Simulation summary

When Ba2Eu(BO3)2 [Cm] is calculated with r²SCAN, the M_tot is 7.00 μB per formula unit. We ran GGA-PBEsol on hexagonal AlCr2Zr2C3 [P6_3/mmc] (remark: another spin order may be lower) and found that its M_tot is 3.22 μB per formula unit. When Ca4MgPdSi2 [I4/mcm] is calculated with r²SCAN, the M_tot is 0.00 μB per formula unit. We ran r²SCAN on LaErAl4 [P-3m1] (remark: 4f moments left out) and found that its M_tot is 0.00 μB per formula unit. We ran r²SCAN on monoclinic AlLiSiO4 [Pc] and found that its M_tot is 0.00 μB per formula unit. We ran GGA-PBE on tetragonal FeMn2CSn [P4/mmm] (remark: doubtful; another spin order may be lower) and found that its M_tot is 3.63 μB per formula unit. When orthorhombic Ti2CaSrO6 [Cmcm] is calculated with r²SCAN, the M_tot is 0.00 μB per formula unit. We ran GGA-PBE on tetragonal CoLa2O4 [I4/mmm] (remark: other calculations of this phase find no net moment) and found that its M_tot is 1.72 μB per formula unit. We ran r2SCAN+rVV10 on trigonal GaLaI [P-3m1] and found that its M_tot is 0.00 μB per formula unit. We ran HSE on cubic RhNi3 [Pm-3m] and found that its M_tot is 4.16 μB per formula unit. We ran PBE+U on hexagonal Ni7Gd3BP [P6_3/mmc] (remark: another spin order may be lower) and found that its M_tot is 21.56 μB per formula unit. When rhombohedral CoFeGe2 [R3m] is calculated with r²SCAN (remark: the magnetic order is undecided), the M_tot is 4.06 μB per formula unit.